Simulation summary

amorphous Ge50Se50 | r²SCAN with HSE06's shift (remark: a learned potential made the glass) | index of refraction at 1550 nm 3.553